Simulation summary

When strontium rhodium silicide (SrRh4Si3) (#123) is calculated with r2SCAN meta-GGA, the real part of the dielectric function at 633 nm is -0.41 and the Im(ε) at 633 nm is 20.